NbTiLu2O7 [Cmcm, #63] | hybrid DFT (HSE06) | magnetization M: 0.09 μ_B/atom
Ba10CuZn4W5O30 [C2/m] | DFT (r2SCAN) | magnetization M: 0.02 μ_B/atom
CdMoW8 [C2/m, #12] | DFT (r2SCAN) | magnetization M: 0.00 μ_B/atom
Nb2Ca4O9 [P-3c1, #165] | DFT (r2SCAN) | magnetization M: 0.00 μ_B/atom
RuNi16Mn15 [Fm-3m, #225] | DFT (r2SCAN) | magnetization M: 2.28 μ_B/atom
Na21CaZr12O35(NO2) [Cm] | hybrid DFT (HSE06) | magnetization M: 0.00 μ_B/atom
ordered K2.5Na0.5CeS3O12 [C2/m, #12] | r²SCAN+U | magnetization M: 0.05 μ_B/atom
Ag7Ir [Fm-3m, #225] | DFT (r2SCAN) | magnetization M: 0.00 μ_B/atom
lithium fluoride | DFT (r2SCAN) | magnetization M: 0.00 μ_B/atom
Y5CoHg4 [P4/mmm], at 0.5 GPa | DFT (r2SCAN) | magnetization M: 0.07 μ_B/atom
Ti2MnFeIr2Al2 [P-4m2] | DFT (r2SCAN) | magnetization M: 0.27 μ_B/atom
Cd31Be8NbTe40 [P1] | r²SCAN+rVV10 (remark: the magnetic order is undecided) | magnetization M: 0.04 μ_B/atom
Cu6GdLaCa [P6/mmm, #191] | DFT (PBEsol) | magnetization M: 0.82 μ_B/atom
GaMnGe [P4/nmm, #129], -1.6% uniaxial strain along [100] | AM05 | magnetization M: 0.56 μ_B/atom; vs expt.: unstrained GaMnGe (Cu2Sb type, P4/nmm): saturation moment per atom 0.553 μB
Mo31O48Te [R3, #146] | r²SCAN+U (remark: the magnetic order is undecided) | magnetization M: 0.05 μ_B/atom
InCu2Sc8 [C2/m, #12] | DFT (r2SCAN) | magnetization M: 0.10 μ_B/atom